{"formula": "Hf2O10Zr3", "sg": "R-3m, rhombohedral", "xc": "PET-MAD-S 1.6 (machine-learned potential)", "conventional cell volume (hexagonal axes) [Å³]": 488.7, "number of formula units Z": 3}
{"formula": "MgMn2As2", "sg": "P-3m1", "xc": "r²SCAN", "conventional cell volume (Z = 1) [Å³]": 97.30}
{"formula": "C15 NpRu2", "xc": "PBE", "conventional cell volume (Z = 8) [Å³]": 417.1, "volume per atom [Å³]": 17.38}
{"formula": "NaCr8O13", "sg": "R-3", "xc": "PBE+U", "conventional cell volume (hexagonal axes, 66 atoms) [Å³]": 737.2}
{"formula": "CaCdGe2Li4", "sg": "R-3m, rhombohedral", "xc": "SevenNet-0 (machine-learned potential)", "conventional cell volume (hexagonal axes) [Å³]": 429.0, "number of atoms in the cell": 24}
{"formula": "FeZn3Zr4", "sg": "P4/mmm, tetragonal", "xc": "r²SCAN", "conventional cell volume (Z = 1) [Å³]": 143.5, "volume per atom [Å³]": 17.94}
{"formula": "alpha-titanium nitride bromide", "sg": "Pmmn, orthorhombic", "xc": "vdW-DF-C09", "conventional cell volume (6 atoms) [Å³]": 107.3, "volume per atom [Å³]": 17.88}
{"formula": "Tl3CdBi", "sg": "P21/m", "xc": "r²SCAN", "conventional cell volume (Z = 2) [Å³]": 292.7, "volume per atom [Å³]": 29.27}
{"formula": "Pt3Sn4U3", "sg": "I-43d, cubic", "xc": "r²SCAN", "conventional cell volume (40 atoms) [Å³]": 941.6}
{"formula": "As2Li3Np", "sg": "P-3m1, trigonal", "xc": "r²SCAN", "conventional cell volume [Å³]": 108.8, "number of formula units Z": 1}
{"formula": "Ba2FeReO6", "sg": "P63mc", "xc": "r²SCAN", "conventional cell volume (20 atoms) [Å³]": 274.0, "volume per atom [Å³]": 13.70}
{"formula": "CdSeSnTe", "sg": "R3m, rhombohedral", "xc": "rVV10", "conventional cell volume (hexagonal axes) [Å³]": 345.8, "number of formula units Z": 3}
{"formula": "AuRh5Zr6", "sg": "Immm, orthorhombic", "xc": "r²SCAN", "conventional cell volume (Z = 2) [Å³]": 434.9}
{"formula": "gallium orthovanadate", "sg": "C2/m, monoclinic", "xc": "PBEsol", "conventional cell volume [Å³]": 271.3, "number of atoms in the cell": 24}
{"formula": "ordered Sn0.5Ge0.4Si0.1", "sg": "I-4, tetragonal", "xc": "GFN1-xTB (tight binding)", "conventional cell volume (20 atoms) [Å³]": 562.6, "volume per atom [Å³]": 28.13}
{"formula": "Ge5SiW3", "sg": "C2, monoclinic", "xc": "r2SCAN+D3(BJ)", "conventional cell volume [Å³]": 262.1, "number of formula units Z": 2, "volume per atom [Å³]": 14.56}
{"formula": "Co3Pd3Sn2", "sg": "R-3m, rhombohedral", "xc": "PET-OMat-S (machine-learned potential)", "conventional cell volume (hexagonal axes) [Å³]": 361.1, "number of formula units Z": 3}
{"formula": "Cr2LiO12P3", "sg": "Cc, monoclinic", "xc": "r2SCAN+U", "conventional cell volume [Å³]": 835.9, "number of atoms in the cell": 72, "volume per atom [Å³]": 11.61}
{"formula": "Hf2InMo", "sg": "P4/mmm, tetragonal", "xc": "LDA", "conventional cell volume (Z = 1) [Å³]": 75.33}
{"formula": "Zr3FeCu", "sg": "Fmmm", "xc": "PET-OMat-S (machine-learned potential)", "conventional cell volume (Z = 8) [Å³]": 748.6}
{"formula": "rhombohedral barium metatitanate", "xc": "LAK", "conventional cell volume (hexagonal axes, Z = 3) [Å³]": 200.2, "volume per atom [Å³]": 13.35}
{"formula": "Cs2MgZnAs2", "sg": "P-4m2", "xc": "r2SCAN+rVV10", "conventional cell volume [Å³]": 172.3, "number of formula units Z": 1}
{"formula": "lutetium oxide iodide", "sg": "P4/nmm, tetragonal", "xc": "r2SCAN+D4", "conventional cell volume [Å³]": 137.6, "number of atoms in the cell": 6, "volume per atom [Å³]": 22.94}
{"formula": "chromium(III) nitride", "sg": "P-6m2, hexagonal", "xc": "LDA", "conventional cell volume [Å³]": 15.28, "number of atoms in the cell": 2}
{"formula": "GeNbS8SiY", "sg": "I-4m2, tetragonal", "xc": "MACE-MPA-0 (machine-learned potential)", "conventional cell volume (Z = 2) [Å³]": 539.1}
{"formula": "Ga2S5Zn2", "sg": "C2, monoclinic", "xc": "r²SCAN", "conventional cell volume [Å³]": 742.7, "number of atoms in the cell": 36, "volume per atom [Å³]": 20.63}
{"formula": "Au4Fe", "sg": "I4/m, tetragonal", "xc": "r²SCAN", "conventional cell volume [Å³]": 167.2, "number of formula units Z": 2, "volume per atom [Å³]": 16.72}
{"formula": "Al4NiPt", "sg": "P4/mmm, tetragonal", "xc": "SevenNet-0 (machine-learned potential)", "conventional cell volume [Å³]": 97.99, "number of formula units Z": 1, "volume per atom [Å³]": 16.33}
{"formula": "GeMoSi3Ta", "sg": "P4mm, tetragonal", "xc": "PET-OMat-S (machine-learned potential)", "conventional cell volume [Å³]": 87.50, "number of atoms in the cell": 6}
{"formula": "Fe3Ge3Sn2", "sg": "P-1, triclinic", "xc": "r²SCAN", "conventional cell volume [Å³]": 278.7, "number of atoms in the cell": 16}
{"formula": "AlRu3Sc2", "sg": "Cmmm, orthorhombic", "xc": "PET-MAD-S 1.6 (machine-learned potential)", "conventional cell volume [Å³]": 184.3, "number of formula units Z": 2}
{"formula": "CrPV", "sg": "P-31m, trigonal", "xc": "SevenNet-l3i5 (machine-learned potential)", "remark": "doubtful: it relaxed to a cell whose proportions differ from the given one's by over 8%", "conventional cell volume [Å³]": 244.8, "number of formula units Z": 6}